| crystal | symmetry | method | remark | total spin moment [μB/formula unit] |
|---|---|---|---|---|
| manganese aluminum germanide MnAlGe | #99 | r2SCAN meta-GGA | - | 2.32 |
| magnesium iridium boride Mg₂IrB₂ | #127 | DFT (PBEsol) | - | 0.00 |
| Cs₄ZnPbBi₂Te₂ | #49 | HSE06 hybrid DFT | - | 0.00 |
| hexagonal Pd₂Si | - | rev-vdW-DF2 | - | 0.00 |
| Mn3Si | Fm-3m | DFT-LDA | doubtful: the cell isn't fully relaxed | 1.44 |
| NaBiHg4Se3 | P-43m | r2SCAN+rVV10 | - | 0.00 |
| cesium strontium iron oxide Cs₂SrFeO₆ | #225 | HSE06 hybrid DFT | not the ground state | 6.0 |
| Nd₄GeTe₃ | #139 | r2SCAN meta-GGA | 4f moments left out | 0.00 |